Calculations on Al3Zn13 (space group No. 38) with r²SCAN yield an unscreened free-carrier plasma energy ħω_p of 8.38 eV, a minimum unscreened plasma energy over polarizations of 6.81 eV, a lowest plasmon excitation energy of 12.93 eV, a −ε_1/ε_2 at 633 nm of 1.2, a total solar absorptance of an opaque surface of 15 % and a luminous transmittance T_lum for a 10 nm thin film of 8 %. With r²SCAN, we obtain for Cu3RhY2 (space group No. 69) an unscreened free-carrier plasma energy ħω_p of 4.07 eV, a minimum unscreened plasma energy over polarizations of 3.54 eV, a lowest plasmon excitation energy of 12.07 eV, a −ε_1/ε_2 at 633 nm of 0.18, a total solar absorptance of an opaque surface of 39 % and a luminous transmittance T_lum for a 10 nm thin film of 24 %. With r²SCAN, we obtain for Ag5Au2Pd2 (space group No. 2) an unscreened free-carrier plasma energy ħω_p of 6.69 eV, a minimum unscreened plasma energy over polarizations of 5.97 eV, a −ε_1/ε_2 at 633 nm of 0.76, a total solar absorptance of an opaque surface of 29 %, a luminous transmittance T_lum for a 10 nm thin film of 37 % and a width of the hyperbolic region of 0.00 eV. With r²SCAN, we obtain for Mg4N8Ta3Ti (space group No. 166) an unscreened free-carrier plasma energy ħω_p of 4.83 eV, a minimum unscreened plasma energy over polarizations of 2.83 eV, a lowest plasmon excitation energy of 1.92 eV, a spectral width of the transmission window above the plasmon of 0.56 eV, a total solar absorptance of an opaque surface of 53 % and a luminous transmittance T_lum for a 10 nm thin film of 90 %.